Calculated properties

zinc-blende BN, migration of the tantalum interstitial, q = +2, unpaired electrons: 1 by RPA+ on HSE06's orbitals (remark: this method missed its lab check) => energy barrier for migration in three dimensions 2.36 eV
Al2Ga2P2BiSb in Pmm2 by PBEsol (remark: without LO-TO splitting) => highest Γ-point phonon frequency 389 cm^-1
SrMnBr4 in Cccm by r2SCAN+U+rVV10 => volume per atom 34.7 A^3/atom
ordered Mg0.25Cd0.5Hg0.25Se in I-42m, ε_biax = -1.2% in the (001) plane by PBEsol => volume per atom 27.6 A^3/atom
Li3AuO3 in P42/mnm by r2SCAN => VB1–VB2 splitting 0.12 eV
VCoB in Cmcm by r2SCAN => principal EFG component Vzz at the V site 1.13 ×10²¹ V/m², (Vxx − Vyy)/Vzz at the V site 0.79, magnitude of CQ(V) 1.42 MHz, highest-frequency V NQR line 0.283 MHz, principal EFG component Vzz at the Co site -1.42 ×10²¹ V/m², (Vxx − Vyy)/Vzz at the Co site 0.70
Sr2IrPtAl4 in Amm2 by r2SCAN => 11 component of the elastic stiffness tensor in Voigt notation 127 GPa, 12 component of the elastic stiffness tensor in Voigt notation 61.0 GPa, 13 component of the elastic stiffness tensor in Voigt notation 36.4 GPa, 22 component of the elastic stiffness tensor in Voigt notation 163 GPa, 23 component of the elastic stiffness tensor in Voigt notation 21.2 GPa, 33 component of the elastic stiffness tensor in Voigt notation 87.9 GPa
a-HfZrTiOx (Hf:Zr:Ti = 58:34:8) by r2SCAN+rVV10 (remark: a learned potential made the glass) => density 7.551 g cm⁻³, modulus of elasticity in tension 136.486 GPa, mean cation coordination number 6.280, avg. bond length 2.095 Å, formation energy per atom -3.664 eV per atom
AuGa5Te8 in P-42m by r2SCAN+rVV10 => occupied Te 5s band center relative to the valence band maximum -11.54 eV, number of 5p electrons per tellurium atom in filled states 4.2, occupied Te 5p band center relative to the valence band maximum -3.12 eV
Sc5ZrIn3 in P63/mcm by r2SCAN => D(EF) 0.69 per eV per atom
ordered Ga0.5Al0.5P0.5As0.5 in P3m1 by PBEsol (remark: doubtful) => average electronic part of the relative permittivity 10.49, directionally averaged long-wavelength refractive index 3.239
Sc6CrS8 in I4/mmm by r2SCAN => calculated band gap Eg 0.00 eV
V4SiSe4S4 in F-43m by r2SCAN => occupied S 3p band center relative to the valence band maximum -3.35 eV
Na4In3AsS8 in R-3m by r2SCAN => effective mass of electrons 0.45 mₑ
FeIn2TeSe3 in P1 by r2SCAN+rVV10 => convex hull distance ΔE_hull 36 meV per atom, cohesive energy per atom 3.47 eV per atom, density 5.39 g cm⁻³, E_form (SOC) -0.492 eV per atom
BaGeSiS4 in P21/m by r2SCAN+rVV10 => convex hull distance ΔE_hull 30 meV per atom, cohesive energy per atom 4.53 eV per atom, density 3.42 g cm⁻³